I (P2/c), +2% biaxial strain in the (001) plane, other dimensions held / LDA / lowest optical phonon frequency at Γ (imaginary shown as negative) 39.87 cm^-1
AgO₅PbPu (C2/c, No. 15) / r2SCAN / effective hole mass 8° away from the [101] direction 1.5 mₑ / hole effective mass along [010] 4.2 mₑ / effective hole mass 9° away from the [101̄] direction 13 mₑ
Cu₃Mg₂Y₂ (C2/m, No. 12) / r2SCAN / optical absorption per unit volume of a small spherical particle in water between 400 and 700 nm 24 μm²/μm³ / optical absorption per unit volume of a small spherical particle in water between 700 and 1350 nm 5.7 μm²/μm³
Li3Tl3CdBr8 (R-3m) / r²SCAN+rVV10 shifted to the HSE06 gap / n(0) 2.04 / high-frequency dielectric constant 4.15 / n at 589 nm 2.11 / Δn (long-wavelength limit) 0.105 / Δn(589 nm) 0.124 / Abbe number 19
Ba3P2 (P-3m1) / r²SCAN+rVV10 / ΔE_hull 26 meV per atom / cohesive energy per atom 3.99 eV/atom / density 4.47 g/cm³
Ti2Ru3P2 (R3m) / HSE06 / density 7.867 g/cm³ / mean distance to the closest neighbouring atom 2.463 Å / lattice parameter a 4.097 Å / lattice parameter c 20.08 Å / avg. 1NN shell distance (P site) 2.716 Å
Cd₂₄CuO₃₂Zn₇ (Cm, No. 8) / r2SCAN / bulk modulus B 114 GPa
CaIr₂O₆ (P3̄1m, No. 162) / LDA / total magnetic moment per atom 0.21 μB per atom
In3AsS3 (Cm) / HSE06 / calculated E_g^dir 1.31 eV / calculated band gap in the presence of spin-orbit coupling 1.25 eV
Cu₂GeS₂Te₂Zn (C2, No. 5), (001) in-plane biaxial strain of +1.2% / HSE06 / calculated direct band gap 1.085 eV / strain energy 1.985 meV per atom / avg. in-plane stress (+ = tension) 1.146 GPa
tungsten disulfide (P6̄m2, No. 187), electrons as charge carriers / r²SCAN + spin-orbit coupling (remark: The undoped crystal's own electrons and holes change the coefficient by 10 μV/K or more up to 10¹⁸ per cm³ at 900 K, and the second set's often at heavier doping and lower temperature too. Those values hang on the gap, and on giving electrons and holes the same relaxation time. r2SCAN usually makes a gap too narrow. HSE06 gives these bands a gap of 1.59 eV) / Seebeck coefficient (1e+18 cm⁻³ doping, 900 K) -733 μV/K / Seebeck coefficient (1e+19 cm⁻³ doping, 900 K) -549 μV/K / Seebeck coefficient (1e+20 cm⁻³ doping, 900 K) -353 μV/K / Seebeck coefficient (1e+21 cm⁻³ doping, 900 K) -171 μV/K
Au₄BaCaSn₂ (R3̄m, No. 166) / HSE06 / calculated E_g 0.00 eV
SnZr₂ (P6₃/mmc, No. 194), Zr-site Mo (Mo_{Zr}) (11-fold site), 1/24 substitution / PBEsol / DOS near E_F (about ±0.4 eV) 0.715 states/eV per atom
CaNi₂P₄ (I4/mmm, No. 139) / r2SCAN (remark: metallic, and in good metals electrons carry most of the heat) / electronic thermal conductivity at 300 K from the Wiedemann–Franz law (PBEsol) 15 W/m-K / K/μ 2.36 / v_l 6.66 km/s / transverse sound velocity 3.47 km/s / average elastic wave velocity v_m 3.88 km/s / Debye temp. 456 K / glass limit of κ_lat 1.2 W/m-K
1T-TaS2 (P-3m1), +2.4% biaxial strain in the (0001) plane / LDA / lowest optical phonon frequency at Γ (imaginary shown as negative) 220.9 cm^-1
Mo₇Sc₆ (R3̄m, No. 166) / r2SCAN / ε_2^inter(3 eV) 15 / ε_2^inter(5 eV) 10